Computed values

Zr4CuGe [#124] / DFT-r2SCAN (remark: the crystal is unstable) / energy released on H2 uptake 2.03 eV per molecule